Computed values

Within r²SCAN with HSE06 band edges, a F-on-Te substitution (F_Te) in Cu2MgSiTeSe3 (Cm, no. 8) (in the growth limit that most favours this defect) is found to have a defect formation energy ΔHD,q (q = +1, EF = EV) of 1.18 eV and a defect formation energy ΔHD,q (q = -1, EF = EV) of 3.46 eV.
Interstitial O in RbTiO(PO4) (Pna21) (in the growth that favours it most) was studied in r²SCAN with HSE06 band edges, where its defect formation energy ΔHD,q (q = 0, EF = EV) equals 2.19 eV, its defect formation energy ΔHD,q (q = -1, EF = EV) equals 6.30 eV and its defect formation energy ΔHD,q (q = -2, EF = EV) equals 9.21 eV.
Within r²SCAN+rVV10 with HSE06 band edges, a Li-on-Sr substitution (Li_Sr) in Rb2SrThS4 (P2/m, no. 10) (in the growth limit that most favours this defect) is found to have a defect formation energy ΔHD,q (q = +3, EF = EV) of -0.10 eV, a defect formation energy ΔHD,q (q = +2, EF = EV) of 0.33 eV, a defect formation energy ΔHD,q (q = +1, EF = EV) of 0.51 eV, a defect formation energy ΔHD,q (q = 0, EF = EV) of 1.40 eV and a defect formation energy ΔHD,q (q = -1, EF = EV) of 2.38 eV.
Within r²SCAN+rVV10 with HSE06 band edges, S vacancy in Ag3TaS4 (P-43m) (in the growth that favours it most) is found to have a defect formation energy ΔHD,q (q = +1, EF = EV) of 2.54 eV, a defect formation energy ΔHD,q (q = 0, EF = EV) of 2.11 eV, a defect formation energy ΔHD,q (q = -1, EF = EV) of 4.67 eV and a defect formation energy ΔHD,q (q = -2, EF = EV) of 7.91 eV.
A vanadium-on-Si substitution in 10H-SiC (P3m1, no. 156) (defect on 1c at 2/3, 1/3, 0.7, in the growth limit where it forms most readily) was studied in r²SCAN with HSE06 band edges, where its defect formation energy ΔHD,q (q = +1, EF = EV) equals 1.11 eV, its defect formation energy ΔHD,q (q = 0, EF = EV) equals 2.61 eV and its defect formation energy ΔHD,q (q = -1, EF = EV) equals 5.01 eV.
Within r²SCAN+rVV10 with HSE06 band edges, a C-on-Sb substitution (C_Sb) in wurtzite InSb (in the growth limit that most favours this defect) is found to have a defect formation energy ΔHD,q (q = 0, EF = EV) of 2.97 eV and a defect formation energy ΔHD,q (q = -1, EF = EV) of 3.00 eV.
Within r²SCAN with HSE06 band edges, a missing P atom (v_P) in CaCuP (P6_3/mmc, no. 194) (in the growth limit that most favours this defect) (remark: further charges may be stable) is found to have a defect formation energy ΔHD,q (q = +1, EF = EV) of 1.83 eV and a defect formation energy ΔHD,q (q = 0, EF = EV) of 2.21 eV.
Within r²SCAN with HSE06 band edges, an O-on-Sb substitution (O_Sb) in PtSiSb (Pbca, no. 61) (in the growth limit that most favours this defect) is found to have a defect formation energy ΔHD,q (q = +1, EF = EV) of 4.58 eV, a defect formation energy ΔHD,q (q = 0, EF = EV) of 4.21 eV, a defect formation energy ΔHD,q (q = -1, EF = EV) of 4.29 eV, a defect formation energy ΔHD,q (q = -2, EF = EV) of 4.86 eV and a defect formation energy ΔHD,q (q = -3, EF = EV) of 5.83 eV.
A Tb-on-Cd substitution (Tb_Cd) in TlCd(NO2)3 (R3, no. 146) (in equilibrium with the competing phases the host would decompose into) was studied in r²SCAN with HSE06 band edges (remark: further charges may be stable), where its defect formation energy ΔHD,q (q = +1, EF = EV) equals -0.45 eV and its defect formation energy ΔHD,q (q = 0, EF = EV) equals 2.01 eV.
Within r²SCAN with HSE06 band edges, a missing Si atom (v_Si) in alpha-Si3N4 (Wyckoff position 6c at (0.08, 0.51, 0), growth conditions giving the defect its lowest formation energy) (remark: further charges may be stable) is found to have a defect formation energy ΔHD,q (q = +4, EF = EV) of 6.22 eV, a defect formation energy ΔHD,q (q = +3, EF = EV) of 6.03 eV, a defect formation energy ΔHD,q (q = +2, EF = EV) of 6.74 eV, a defect formation energy ΔHD,q (q = +1, EF = EV) of 8.17 eV, a defect formation energy ΔHD,q (q = 0, EF = EV) of 9.10 eV and a defect formation energy ΔHD,q (q = -1, EF = EV) of 10.61 eV.
A H interstitial (H_i) in Ba2LaAg5S6 (C2/m, no. 12) (in the growth limit that most favours this defect) was studied in r²SCAN with HSE06 band edges, where its defect formation energy ΔHD,q (q = +1, EF = EV) equals 0.54 eV, its defect formation energy ΔHD,q (q = 0, EF = EV) equals 2.58 eV and its defect formation energy ΔHD,q (q = -1, EF = EV) equals 3.43 eV.
A native Mg interstitial (Mg_i) in antifluorite Mg2Si (in the growth limit that most favours this defect) was studied in r²SCAN with HSE06 band edges (remark: further charges may be stable), where its defect formation energy ΔHD,q (q = +2, EF = EV) equals 0.31 eV, its defect formation energy ΔHD,q (q = +1, EF = EV) equals 0.84 eV and its defect formation energy ΔHD,q (q = 0, EF = EV) equals 1.39 eV.